DFT results

At the r2SCAN+rVV10 level, NpNa₂I₆ (space group R3̄) shows a mean atoms-in-molecules (AIM) charge on Na of 0.86 e, a mean atoms-in-molecules (AIM) charge on Np of 1.91 e and a mean atoms-in-molecules (AIM) charge on I of -0.61 e. According to r2SCAN + spin-orbit coupling, IrFeP (space group F4̄3m) has a magneto-crystalline anisotropy energy density K_MCA of -1.55 MJ/m³ and a magnetocrystalline anisotropy energy of -0.39 meV per magnetic atom. At the HSE06 level, C_P in CdMgSi₂P₄ (space group I4̄) (remark: further charges may be stable) shows a (-1/0) thermodynamic transition level above the valence band edge of 0.29 eV and a (-1/0) thermodynamic transition level below the conduction band edge of 1.83 eV. According to r2SCAN, AuPtPdTi (space group I4̄m2) has a Fermi-level density of states g(EF) in the presence of SOC of 0.37 per eV per atom. According to r2SCAN+rVV10, PtMn₃Te₈ (space group R3̄m) has a formation energy per atom of -0.4 eV atom⁻¹. According to r2SCAN+rVV10, CsScTeSe (space group P21/m) has a density ρ of 4.97 g/cm³, an E_hull (compound itself excluded from the hull) of 10 meV/atom and a cohesion energy of 4.20 eV atom⁻¹. According to HSE06, AgY₂LiTe₄ (space group P2/m) has a calculated Eg^dir of 1.74 eV, a calculated Eg (with SOC) of 1.28 eV and a calculated minimum direct band gap with spin-orbit coupling of 1.45 eV. At the PET-OMat-S (machine-learned potential) level, AuPdCa (space group Imma) shows a bulk modulus of 89 GPa. At the r2SCAN level, Al₂Ni₃Ba (space group P6/mmm) shows an absorption cross section per particle volume (C_abs/V) for a small sphere immersed in water, 400 to 700 nm of 24 μm²/μm³ and an absorption cross section per particle volume (C_abs/V) for a small sphere immersed in water, 700 to 1350 nm of 4.2 μm²/μm³. According to r2SCAN, Sn₃CoAg₂Se₈ (space group R3̄m) has a Fermi-level density of states g(EF) in the presence of SOC of 0.20 per eV per atom. At the r2SCAN+rVV10 level, Sr₆Si₂ON (space group Fm3̄m) shows an absorption cross section per particle volume (C_abs/V) for a small sphere immersed in water, 400 to 700 nm of 7.2 μm²/μm³ and an absorption cross section per particle volume (C_abs/V) for a small sphere immersed in water, 700 to 1350 nm of 7.5 μm²/μm³. At the r2SCAN+U level, BaCr10O15 (space group Cmce) shows a formation energy per atom of -2.3 eV atom⁻¹.